{"compound": "EuNiGe₂", "space_group": "Cmcm", "system": "151Eu Mössbauer effect", "method": "r2SCAN meta-GGA", "Eu IS vs. EuF₃ [mm/s]": -8.3, "nuclear quadrupole coupling constant of europium [mm/s]": 6.20, "main component Vzz of the EFG tensor at Eu [×10²¹ V/m²]": 4.93, "(Vxx − Vyy)/Vzz at the Eu site": 0.32}